Within SOGGA, Cl1 Cs1 Na1 O2 (Cm, no. 8) is found to have a cell volume (10 atoms) of 223.9 Å³.
Within Stillinger-Weber (force field), zinc-blende CdSe (F-43m) is found to have a cell volume of 221.4 Å³, a number of atoms in the cell of 8 and a volume per atom of 27.68 Å³.